First-principles data

At the PBEsol+SOC level, L12 TaRh3 (space group Pm-3m) (-3.6% uniaxial strain along [110]) shows a min. optical phonon freq. at Γ (imag. as negative) of 127.5 1/cm.